First-principles data

formula	space group	method	lowest principal value of ρe-ph at 300 K from r2SCAN with any correction for spin-orbit interaction [μΩ-cm]
In3Se2S2	C2/m	r2SCAN	59.62